Q: What does HSE06 + spin-orbit coupling give for In$_{x}$Ga$_{1-x}$As (x = 0.25)/Al$_{0.0625}$Ga$_{0.9375}$As$_{0.75}$Sb$_{0.25}$, coherently strained to (001)-oriented GaAs?
A: The conduction band offset ΔE$_{c}$ (positive if lower in the first layer) is 0.317 eV, the valence band offset ΔE$_{v}$ (positive if lower in the second layer) is -0.241 eV, the theoretical bandgap of the first layer is 0.950 eV and the theoretical bandgap of the second layer is 1.03 eV.